DFT results

According to HISS, Hf5ZrAlAs2 (Amm2) has a cell volume (18 atoms) of 352.0 Å³.
At the r²SCAN level, MgRh2H5 (P4/mmm) shows a cell volume of 70.72 Å³, a number of atoms in the cell of 8 and a volume per atom of 8.840 Å³.
According to r²SCAN, Cs2CaSnO4 (P2/c) has a cell volume of 279.8 Å³ and a number of formula units Z of 2.
According to r²SCAN, HoAlO3 (Pnma) has a cell volume (20 atoms) of 201.4 Å³.